{"compound": "Sr3ThN3H", "space_group": "No. 221", "system": "temperature: 300", "method": "PET-OMat, anharmonic (SCPH), at 300 K, on a structure that the potential relaxed and DFT didn't", "MLIP-based SCPH volume V at T = 300 K [Å^3/atom]": 18.63}
{"compound": "KF3", "space_group": "No. 166", "system": "temperature: 300", "method": "PET-OMAD, anharmonic (SCPH), at 300 K (on a structure that the potential relaxed and DFT didn't)", "MLIP-based SCPH volume V at T = 300 K [Å^3/atom]": 21.57}